DFT results

Task: estimate the r²SCAN result for the (01-12) face of CaSn(BO3)2 (R-3) (outermost layer a half-occupied layer of O, subsurface B, O, a half-occupied layer of O and CaSn, from the bulk band edges).
Answer: conduction band minimum below the vacuum level 3.32 eV

Task: estimate the r2SCAN+rVV10 result for the (11-20) face of MgLa2MnO6 (R-3) (11.0-Å-thick slab).
Answer: conduction band minimum below the vacuum level 4.07 eV